First-principles data

1. HfZr3O8 (space group P-4m2): AM05 cell volume 132.6 Å³, number of atoms in the cell 12, volume per atom 11.05 Å³